Simulation summary

compound  case  functional  remark  result
amorphous InGaZnO4  Li on Zn's site  HSE  this method missed its lab check; a learned potential made the glass  standard deviation of the vertical 0 → -1 trap level above the valence band edge, taken over sites 0.26 eV
amorphous Ga$_{0.4}$O$_{0.6}$  W substituting for Ga  HSE  this method missed its lab check; a learned potential made the glass  standard deviation of the vertical +2 → +3 trap level above the valence band edge, taken over sites 0.45 eV; standard deviation of the vertical +1 → +2 trap level above the valence band edge, taken over sites 0.17 eV; standard deviation of the vertical 0 → +1 trap level above the valence band edge, taken over sites 0.55 eV; standard deviation of the vertical -1 → 0 trap level above the valence band edge, taken over sites 0.47 eV
amorphous La2Si2O7  C on O's site  HSE  this method missed its lab check; a learned potential made the glass  standard deviation of the vertical -2 → -1 trap level above the valence band edge, taken over sites 0.42 eV
amorphous Ta$_{0.2857}$O$_{0.7143}$  I substituting for O  HSE  this method missed its lab check; a learned potential made the glass  standard deviation of the vertical 0 → +1 trap level above the valence band edge, taken over sites 0.12 eV
amorphous Ti$_{0.3333}$O$_{0.6667}$  Hf substituting for Ti  HSE  this method missed its lab check; a learned potential made the glass  standard deviation of the vertical +1 → 0 trap level above the valence band edge, taken over sites 0.22 eV
amorphous Si2N2O  Ru on Si's site  HSE  this method missed its lab check in oxides; a learned potential made the glass  standard deviation of the vertical -2 → -1 trap level above the valence band edge, taken over sites 0.51 eV
amorphous Si$_{0.3333}$O$_{0.6667}$  interstitial Li atom  HSE  this method missed its lab check; a learned potential made the glass; HSE06 spreads holes too much in silica  standard deviation of the vertical 0 → +1 trap level above the valence band edge, taken over sites 0.41 eV
amorphous N$_{0.5714}$Si$_{0.4286}$  Ir substituting for Si  HSE  this method missed its lab check in oxides; a learned potential made the glass  standard deviation of the vertical +1 → 0 trap level above the valence band edge, taken over sites 0.30 eV; standard deviation of the vertical 0 → -1 trap level above the valence band edge, taken over sites 0.24 eV; standard deviation of the vertical -1 → 0 trap level above the valence band edge, taken over sites 0.25 eV; standard deviation of the vertical -1 → -2 trap level above the valence band edge, taken over sites 0.71 eV; standard deviation of the vertical -2 → -1 trap level above the valence band edge, taken over sites 0.43 eV; standard deviation of the vertical -3 → -2 trap level above the valence band edge, taken over sites 0.53 eV
amorphous HfO2  interstitial Br  HSE  this method missed its lab check; a learned potential made the glass  standard deviation of the vertical +1 → 0 trap level above the valence band edge, taken over sites 0.40 eV; standard deviation of the vertical 0 → +1 trap level above the valence band edge, taken over sites 0.19 eV; standard deviation of the vertical 0 → -1 trap level above the valence band edge, taken over sites 0.37 eV
amorphous Al2O3  interstitial Br  HSE  this method missed its lab check; a learned potential made the glass; often inside a band  standard deviation of the vertical 0 → +1 trap level above the valence band edge, taken over sites 0.11 eV
amorphous Sr$_{0.2}$Ti$_{0.2}$O$_{0.6}$  In substituting for Ti  HSE  this method missed its lab check; a learned potential made the glass; only 3 of 6 sites gave a value  standard deviation of the vertical -2 → -1 trap level above the valence band edge, taken over sites 0.94 eV
amorphous As2Se3  holes trapped by the film itself  HSE  this method missed its lab check; a learned potential made the glass; often inside a band  standard deviation of the vertical +1 → +2 trap level above the valence band edge, taken over sites 0.14 eV
amorphous ZrO2  interstitial Pt  HSE  this method missed its lab check; a learned potential made the glass  standard deviation of the vertical +3 → +2 trap level above the valence band edge, taken over sites 0.31 eV; standard deviation of the vertical +2 → +1 trap level above the valence band edge, taken over sites 0.25 eV; standard deviation of the vertical +1 → +2 trap level above the valence band edge, taken over sites 0.88 eV; standard deviation of the vertical +1 → 0 trap level above the valence band edge, taken over sites 0.38 eV; standard deviation of the vertical 0 → +1 trap level above the valence band edge, taken over sites 0.24 eV
amorphous Te$_{0.3333}$O$_{0.6667}$  holes trapped by the film itself  HSE  this method missed its lab check; a learned potential made the glass  standard deviation of the vertical +2 → +1 trap level above the valence band edge, taken over sites 0.18 eV; standard deviation of the vertical +1 → 0 trap level above the valence band edge, taken over sites 0.20 eV